Crystal & Symmetry & Theory & Result \\
\hline
K5Sr2Bi3 & I4/mmm & r2SCAN & cell volume 877.3 Å³; number of formula units Z 2 \\
intermetallic IrNi$_2$Cu$_2$Al$_5$ & Cm & PBEsol & cell volume 271.6 Å³; number of atoms in the cell 20 \\
intermetallic BaPdZn$_2$ & R-3m & HSE06 & conventional cell volume (hexagonal axes) 298.0 Å³; number of atoms in the cell 12; volume per atom 24.83 Å³ \\
Cd$_3$Be$_2$SeTe$_4$ & I-4m2 & PET-OMat-S+D3(BJ) (machine-learned potential) & volume of the conventional unit cell (Z = 2) 555.4 Å³ \\
HgGe$_4$I$_8$ & C2/m & r²SCAN+rVV10 & unit cell volume (26 atoms) 1083 Å³ \\
PBr$_3$ & P6$_3$ & r²SCAN+D3(BJ) & unit-cell volume 266.9 Å³; number of formula units Z 2; volume per atom 33.36 Å³ \\
BaSrB$_4$C$_4$ & I422 & r2SCAN & volume of the unit cell 253.4 Å³; number of formula units Z 2 \\
CsCl-type NiSi & - & PET-OMat-S (machine-learned potential) & unit-cell volume (Z = 1) 22.49 Å³ \\
ZrSeTe & P3m1 & rev-vdW-DF2 & unit-cell volume (3 atoms) 82.79 Å³ \\
Ca8N4Se & F-43m & PET-OMat-S (machine-learned potential) & volume of the conventional unit cell 1214 Å³; number of formula units Z 4 \\
magnesium zinc nickel oxide MgZn$_2$NiO$_4$ & Cmmm & MACE-MPA-0 (machine-learned potential) & conventional cell volume (16 atoms) 159.0 Å³ \\
HfNb$_3$C$_3$N & P4/mmm & r2SCAN & unit cell volume 91.36 Å³; number of atoms in the cell 8; volume per atom 11.42 Å³ \\
CaTiSeO6 & P312 & PBEsol & cell volume V 107.6 Å³; number of formula units Z 1 \\
C$_6$H$_4$Cl$_2$N$_2$NiO & P2/c & r²SCAN+rVV10 & unit cell volume 364.8 Å³; number of formula units Z 2 \\
calcium telluride CaTe & P6$_3$/mmc & r²SCAN+rVV10 & unit cell volume 157.2 Å³; number of formula units Z 2 \\
Bi$_3$Sb$_2$Se & P-3m1 & PET-MAD-S 1.6 (machine-learned potential) & cell volume V 184.1 Å³; number of formula units Z 1 \\